Calculations on Rb2Na2CeS4 in C2/m with r²SCAN+rVV10 shifted to the HSE06 gap yield a n(589 nm) at 7° from c of 2.19, a refractive index at 589 nm nearly normal to the bc plane of 2.40 and a n_b(589 nm) of 2.50.
Calculations on HfCaO3 in P4mm with r2SCAN meta-GGA yield an elastic modulus c11 of 285 GPa, an elastic modulus c12 of 64.4 GPa, an elastic modulus c13 of 103 GPa, an elastic modulus c33 of 181 GPa, an elastic modulus c44 of 3.1 GPa and an elastic modulus c66 of 81.5 GPa.
Calculations on ZnMnF4 in Pnc2 with r²SCAN+U and HSE06 (remark: signs depend on the cell's orientation) yield a piezoelectric coefficient d15 of -13.6 pC/N, a piezoelectric coefficient d24 of -2.5 pC/N, a piezoelectric coefficient d31 of -0.5 pC/N, a piezoelectric coefficient d32 of 3.1 pC/N and a piezoelectric coefficient d33 of -4.1 pC/N.
Calculations on CoIrMoW in Pmmm (+1.2% isotropic strain within the (001) plane) with HSE06 hybrid DFT yield a lowest zone-centre optic mode frequency (negative when imaginary) of 117.8 cm⁻¹.
Calculations on PtPdNb6 in I4/mmm with r2SCAN meta-GGA yield a Re(ε) at 633 nm of -7.3 and an absorptive part ε_2 of the complex permittivity for 633 nm light of 34.
Calculations on SrMg3Pd2 in P6/mmm with r2SCAN meta-GGA yield a CIELAB lightness L* of 88, a CIELAB a* (+ red, − green) of -4, a CIELAB b* of 22 and a chroma C* of 22.
Calculations on V3CuO8 in P-1 (at 300 kelvin) with r2SCAN meta-GGA yield a median group velocity of heat-carrying phonons along the direction of highest thermal conductivity of 2.5 km s⁻¹ and a κ-weighted median phonon lifetime for transport along the most conductive direction of 10 ps.
Calculations on RuPaLi2O6 in R-3 with r2SCAN meta-GGA yield an electric field gradient V_zz at Li of 0.166 ×10²¹ V/m², an electric field gradient asymmetry η at the lithium nucleus of 0.01, a magnitude of C_Q(Li) of 0.161 MHz, a highest Li NQR frequency of 0.080 MHz, an electric field gradient V_zz at Ru of -0.34 ×10²¹ V/m² and an electric field gradient asymmetry η at the ruthenium nucleus of 0.69.
With DFT (PBEsol), we obtain for WLaO4 in Cmmm a formation energy of -2.54 eV atom⁻¹.
Calculations on Rh14MnMo in P4/mmm with r2SCAN meta-GGA yield a D(E_F) of 1.12 per eV per atom.
With r2SCAN meta-GGA, we obtain for S on O's site next to interstitial O in monoclinic HfO2 in P21/c (remark: S_O–O_i(0) has rearranged away from the named sites) an E_b for S_O⁰ + O_i⁰ ⇌ (S_O–O_i)⁰ (positive means attraction) of 1.96 eV.
With r2SCAN meta-GGA, we obtain for Ta4AuC2As in P-6m2 (+1.6% biaxial strain in the (0001) plane) a strain energy of 8.249 meV atom⁻¹ and an average in-plane stress (tensile positive) of 5.586 GPa.
Calculations on Sn2Ga2S5 in Pna2_1 with HSE06 hybrid DFT yield a calculated E_g^dir of 2.40 eV, a calculated band gap including spin-orbit coupling of 2.27 eV and a calculated minimum vertical band gap in the presence of SOC of 2.36 eV. Experimentally, Sn2Ga2S5 (orthorhombic) has a band gap of 2.02 eV.
With r²SCAN+rVV10, we obtain for PtGe(101) (Pnma)/BAs(110) (F-43m) (remark: this method failed a lab check: work of separation) a separation work of 1.92 J/m².
With r²SCAN+rVV10, we obtain for hexagonal BaZrSe3 in P63/mmc an absorptive part of the interband relative permittivity at 0.5 eV of 4.9, an absorptive part of the interband relative permittivity at 0.75 eV of 5.5, an absorptive part of the interband relative permittivity at 1 eV of 13, an absorptive part of the interband relative permittivity at 1.25 eV of 3.7, an absorptive part of the interband relative permittivity at 1.5 eV of 2.0 and an absorptive part of the interband relative permittivity at 2 eV of 3.5.
Calculations on montebrasite (LiAlPO5H) (at 600 kelvin) with r2SCAN meta-GGA yield a phonon thermal conductivity (κ_ph) of 4.9 W/m-K, an isotopically pure lattice thermal conductivity of 4.9 W/m-K, a lattice contribution to the thermal conductivity with 100 nm grains of 4.2 W/m-K, a lattice component of thermal diffusivity of 1.3 mm²/s, a volumetric heat capacity at constant volume of 3.79 MJ/(m³ K) and a heat-capacity-weighted anharmonic phonon linewidth as a percentage of frequency of 5.6.